When Lu₆B₁₄O₂₁Cl₁₈ (space group P1) is calculated with r²SCAN+rVV10, the total spin moment per formula unit is 0.00 μB.
We ran HSE06 on w-BN (space group P6₃mc) and found that its total spin moment per formula unit is 0.00 μB.
We ran r²SCAN on SrMnHfN₃ (space group P2₁/m) and found that its net magnetic moment is 0.00 μB/formula unit.
We ran r²SCAN+rVV10 on Li₂TeCl₆ (space group Pnnm) and found that its magnetic moment per formula unit is 0.00 μB.
We ran r²SCAN on Mn₃Ru₃Si₂P (space group P6̄2m) and found that its net magnetic moment is 12.89 μB/formula unit.
When FeIr₃ (space group P4/mmm) is calculated with PBEsol+SOC, the total magnetic moment is 0.00 μB per formula unit.
When tetragonal CsO₂ (space group I4/mmm) is calculated with AM05, the magnetic moment is 1.00 μB/formula unit.
When CrOF₃ (space group Cm) is calculated with r²SCAN+U, the magnetic moment is 1.0 μB/formula unit.
When BiZnFe₁₁O₁₉ (space group P6₃mc) is calculated with r²SCAN+U, the net magnetic moment per formula unit is 25.00 μB.
When Mn₇Pd₉ (space group I4/mmm) is calculated with r²SCAN (remark: not the ground state), the net magnetic moment is 32.09 μB per formula unit.
When rhombohedral CdUO₄ is calculated with r²SCAN+D4, the magnetic moment per formula unit is 0.00 μB.
When MnPd₄Cu₄ (space group I4/mmm) is calculated with r²SCAN, the magnetic moment is 4.59 μB/formula unit.
When Cs₃VTe₄ (space group Pnma) is calculated with r²SCAN+rVV10, the net moment is 0.00 μB per formula unit.
We ran r²SCAN+rVV10 on CsV₂Br₆ (space group P3̄1m) (remark: the magnetic order is undecided) and found that its magnetic moment is 5.00 μB/formula unit.
When PbLu₂O₄ (space group Cmcm) is calculated with r²SCAN+rVV10, the total magnetic moment per formula unit is 0.00 μB.
We ran r²SCAN on inverse perovskite Er₃InN (remark: 4f moments left out) and found that its magnetic moment is 0.00 μB/formula unit.
When TaFe₃ (space group Pm3̄m) is calculated with OFR2 (remark: another spin order may be lower), the magnetic moment is 3.00 μB/formula unit.
When Cr₅S₈ (space group C2/m) is calculated with r²SCAN (remark: the magnetic order is undecided), the magnetic moment is 8.00 μB per formula unit.
We ran PBEsol on Ti₂Fe₃Sb (space group P3̄m1) and found that its magnetic moment per formula unit is 1.00 μB.
When ErSi (space group Pnma) is calculated with r²SCAN (remark: 4f moments left out), the net magnetic moment is 0.00 μB/formula unit.
When Mg2Ga2PN5 (space group Pna21) is calculated with r²SCAN+rVV10, the total magnetic moment per formula unit is 0.00 μB.
When EuAuAg (space group C2/m) is calculated with PBEsol (remark: another spin order may be lower), the net moment is 6.98 μB/formula unit.
When CsWF₇ (space group R3m) is calculated with PBE, the net moment is 0.00 μB/formula unit.
When MnV₂O₆ (space group C2) is calculated with r²SCAN+U (remark: the magnetic order is undecided), the total spin moment per formula unit is 5.00 μB.